{"formula": "clinopyroxene NaInGe2O6", "xc": "r²SCAN+SOC", "hole-band spin splitting [meV]": 0.00, "spin-splitting parameter α of the valence band [eV Å]": 0.00, "SOC-induced conduction-band spin splitting [meV]": 0.00, "CB spin-splitting coefficient α [eV Å]": 0.00}
{"formula": "thiourea (CH4N2S)", "sg": "Pnma", "xc": "r²SCAN+SOC", "hole-band spin splitting [meV]": 0.00, "spin-splitting parameter α of the valence band [eV Å]": 0.00, "SOC-induced conduction-band spin splitting [meV]": 0.00, "CB spin-splitting coefficient α [eV Å]": 0.00}
{"formula": "Be1 Cl2 H12 N4", "sg": "Pna21", "xc": "r²SCAN+SOC", "hole-band spin splitting [meV]": 0.00, "SOC-induced conduction-band spin splitting [meV]": 0.00}
{"formula": "Ag1 As2 La1 Zn1", "sg": "P3m1", "xc": "r²SCAN+SOC", "hole-band spin splitting [meV]": 0.00, "spin-splitting parameter α of the valence band [eV Å]": 0.10, "SOC-induced conduction-band spin splitting [meV]": 7, "CB spin-splitting coefficient α [eV Å]": 0.43}